Simulation summary

Within r²SCAN, Ba2ZnTeO6 in R-3m is found to have a mean optical dielectric constant of 3.95.
Within r2SCAN+rVV10 and r2SCAN, HgCd4Te5 in R3m is found to have a mean optical dielectric constant of 8.69.